Simulation summary

Task: estimate the WC result for tetragonal HfZrSn2O8 [P422].
Answer: average electron effective mass 0.45 m_0